[r2SCAN+rVV10] As3In4Li [R-3m, no. 166]: bulk modulus = 40 GPa
[r²SCAN] CoMnNb [Imma, no. 74]: bulk modulus = 178 GPa